{"compound": "MgSc2In", "space_group": "P4/mmm", "method": "LAK", "volume of the unit cell [Å³]": 92.66, "number of formula units Z": 1}
{"compound": "Li4BaSb2", "space_group": "R-3m", "method": "r2SCAN+rVV10", "unit-cell volume (hexagonal axes) [Å³]": 515.6, "number of formula units Z": 3}
{"compound": "Mn5PdS8", "space_group": "C2/m", "method": "r2SCANh", "unit-cell volume (28 atoms) [Å³]": 534.8}
{"compound": "CaBeSi", "space_group": "P-6m2", "method": "r²SCAN", "volume of the unit cell (Z = 1) [Å³]": 57.24}
{"compound": "BaGdTe2", "space_group": "P6_3/mmc", "method": "r²SCAN", "cell volume (Z = 2) [Å³]": 288.7}
{"compound": "RuIr3", "space_group": "Cmmm", "method": "BEEF-vdW", "volume of the conventional unit cell (8 atoms) [Å³]": 115.6}
{"compound": "RbAu", "space_group": "Fm-3m", "method": "GGA-PBEsol", "cell volume V [Å³]": 324.2, "number of atoms in the cell": 8}
{"compound": "SrZnGaAl2", "space_group": "I4mm", "method": "r²SCAN", "cell volume [Å³]": 204.8, "number of formula units Z": 2}
{"compound": "Na3TaS4", "space_group": "I-43m", "method": "r2SCAN+rVV10", "unit cell volume [Å³]": 357.1, "number of formula units Z": 2, "volume per atom [Å³]": 22.32}
{"compound": "In2GaBAs4", "space_group": "Pmm2", "method": "AM05", "unit cell volume (Z = 1) [Å³]": 185.7}
{"compound": "AgAlTi2O6", "space_group": "P4/mmm", "method": "SevenNet-0 (machine-learned potential)", "unit cell volume (Z = 1) [Å³]": 112.3}
{"compound": "SrMg4", "space_group": "I4/m", "method": "SevenNet-l3i5 (machine-learned potential)", "unit cell volume [Å³]": 283.0, "number of formula units Z": 2}
{"compound": "Ba3La2GeS4", "space_group": "Cm", "method": "r²SCAN", "unit cell volume [Å³]": 624.4, "number of atoms in the cell": 20}
{"compound": "CH2B3N3", "space_group": "Pmm2", "method": "r2SCAN+rVV10", "unit cell volume [Å³]": 146.3, "number of atoms in the cell": 18}
{"compound": "Cs2ReF6", "space_group": "P-3m1", "method": "LDA", "conventional cell volume (9 atoms) [Å³]": 152.8}
{"compound": "CsTl2BiF6", "space_group": "P21/c", "method": "r²SCAN", "cell volume V [Å³]": 451.0, "number of formula units Z": 2, "volume per atom [Å³]": 22.55}
{"compound": "CoPt2Al2", "space_group": "Imm2", "method": "PET-OMat-S (machine-learned potential)", "conventional cell volume (Z = 2) [Å³]": 141.1, "volume per atom [Å³]": 14.11}
{"compound": "PdNi3B2", "space_group": "Fmm2", "method": "r²SCAN", "cell volume V (24 atoms) [Å³]": 225.6}
{"compound": "PbGe4S5", "space_group": "I4/mmm", "method": "PET-MAD-S 1.6 (machine-learned potential)", "unit cell volume (20 atoms) [Å³]": 444.8}
{"compound": "orthorhombic perovskite ScAlO3", "method": "AM05", "cell volume V [Å³]": 185.6, "number of atoms in the cell": 20, "volume per atom [Å³]": 9.280}
{"compound": "Bi2BrCl5", "space_group": "P1", "method": "GGA-PBE", "unit cell volume [Å³]": 313.4, "number of formula units Z": 1}
{"compound": "Nb3AlC2", "space_group": "P6_3/mmc", "method": "MACE-MPA-0 (machine-learned potential)", "unit cell volume (12 atoms) [Å³]": 163.9}
{"compound": "Zr3Mo2", "space_group": "R-3m", "method": "r²SCAN", "unit cell volume (hexagonal axes, Z = 3) [Å³]": 295.4}
{"compound": "moganite (SiO2)", "method": "SevenNet-0+D3(BJ) (machine-learned potential)", "conventional cell volume (36 atoms) [Å³]": 452.8}
{"compound": "LiAlO2", "space_group": "I41/amd", "method": "r²SCAN", "unit-cell volume (16 atoms) [Å³]": 124.0}
{"compound": "Na2NiPd2", "space_group": "C2/m", "method": "PET-OMat-S (machine-learned potential)", "unit cell volume (10 atoms) [Å³]": 198.8}
{"compound": "CaCuTeF", "space_group": "P4/nmm", "method": "r²SCAN", "cell volume V [Å³]": 150.5, "number of atoms in the cell": 8}
{"compound": "CaCoNi", "space_group": "Imma", "method": "r²SCAN", "unit cell volume [Å³]": 186.8, "number of atoms in the cell": 12}
{"compound": "K2BaB3CN2", "space_group": "C2", "method": "r2SCAN+rVV10", "unit cell volume (18 atoms) [Å³]": 452.9, "volume per atom [Å³]": 25.16}
{"compound": "Cs4SnGeI11Cl", "space_group": "Cm", "method": "PET-OMAD-S (machine-learned potential)", "unit cell volume (36 atoms) [Å³]": 1472}
{"compound": "InSb2S4Cl", "space_group": "C2/m", "method": "HSE06", "unit cell volume (Z = 4) [Å³]": 819.2, "volume per atom [Å³]": 25.60}
{"compound": "Cu4In", "space_group": "P-6m2", "method": "PET-OMat-S (machine-learned potential)", "volume of the unit cell [Å³]": 143.9, "number of formula units Z": 2, "volume per atom [Å³]": 14.39}